Calculated properties

Crystal  Symmetry  Functional  Remark  Net magnetic moment [μB/formula unit]
Co4Al3Si  R3, rhombohedral  LDA  another spin order may be lower  1.44
Cs2GeCl6  Fm-3m, cubic  r2SCAN+rVV10  -  0.00
Ti3O  P-31c, trigonal  r2SCAN+rVV10  -  0.00
Ti2O3S  C2  GGA-PBEsol  -  0.00